First-principles data

r2SCAN meta-GGA run on antiperovskite Mn3ZnN (Pm-3m), neutral vacancy on the manganese sublattice (VMn), under manganese-rich conditions finished: E_form = 0.87 eV
r2SCAN meta-GGA run on tetragonal K4IO5 (I4) finished: formation energy relative to the convex hull = 67 meV atom⁻¹, energy of cohesion = 3.17 eV/atom, mass density = 3.38 g/cm³, ΔH_f (incl. SOC) = -1.277 eV/atom
LC-ωPBE run on orthorhombic KY(TeO3)2 (Pnma), at the r²SCAN equilibrium geometry finished: theoretical E_g (direct) = 9.33 eV
GGA-PBEsol run on rhombohedral CrWN2 (R3m), ↑↑↓ spin order finished: cell volume per atom = 9.3 Å³ per atom